According to r2SCAN with HSE06 band edges, praseodymium substituting for lithium in LiAlGe in F-43m (in the growth that favours it most) (remark: further charges may be stable) has a defect formation energy of the +2 charge state for E_F at the valence band edge of 2.78 eV, a defect formation energy of the +1 charge state for E_F at the valence band edge of 2.81 eV and a defect formation energy of the 0 charge state for E_F at the valence band edge of 3.12 eV. At the r2SCAN+rVV10 with HSE06 band edges level, N on Se's site in Cd3Te2Se in Cc (in the growth that favours it most) shows a defect formation energy of the 0 charge state for E_F at the valence band edge of 3.43 eV and a defect formation energy of the -1 charge state for E_F at the valence band edge of 3.48 eV. According to r2SCAN+rVV10 with HSE06 band edges, an indium antisite on the cadmium site in AgCdInSe3 in Cm (in the growth that favours it most) has a defect formation energy of the +1 charge state for E_F at the valence band edge of -0.38 eV and a defect formation energy of the 0 charge state for E_F at the valence band edge of 0.35 eV. At the r2SCAN with HSE06 band edges level, N on O's site in baddeleyite-type TiO2 in P21/c (site 4e at 0.05 0.74 0.54, in the growth that favours it most) (remark: further charges may be stable) shows a defect formation energy of the +2 charge state for E_F at the valence band edge of 0.35 eV, a defect formation energy of the +1 charge state for E_F at the valence band edge of 1.52 eV, a defect formation energy of the 0 charge state for E_F at the valence band edge of 3.07 eV and a defect formation energy of the -1 charge state for E_F at the valence band edge of 4.27 eV. At the r2SCAN with HSE06 band edges level, a zinc antisite on the cadmium site in CdZnS2 in Pmc2_1 (in the growth that favours it most) shows a defect formation energy of the +2 charge state for E_F at the valence band edge of 0.89 eV and a defect formation energy of the 0 charge state for E_F at the valence band edge of 0.05 eV. At the r2SCAN with HSE06 band edges level, interstitial N in Y5ScN6 in C2/m (in the growth that favours it most) (remark: further charges may be stable) shows a defect formation energy of the +2 charge state for E_F at the valence band edge of 2.19 eV, a defect formation energy of the +1 charge state for E_F at the valence band edge of 2.37 eV and a defect formation energy of the -1 charge state for E_F at the valence band edge of 3.54 eV. According to r2SCAN with HSE06 band edges, zirconium substituting for tantalum in B-tantalum(V) oxide (in the growth that favours it most) has a defect formation energy of the +1 charge state for E_F at the valence band edge of 1.34 eV, a defect formation energy of the 0 charge state for E_F at the valence band edge of 2.13 eV and a defect formation energy of the -1 charge state for E_F at the valence band edge of 2.96 eV. According to r2SCAN+rVV10 with HSE06 band edges, aluminum substituting for silicon in SiSeS in Cmmm (in the growth that favours it most) (remark: further charges may be stable) has a defect formation energy of the 0 charge state for E_F at the valence band edge of 0.73 eV and a defect formation energy of the -1 charge state for E_F at the valence band edge of 1.82 eV.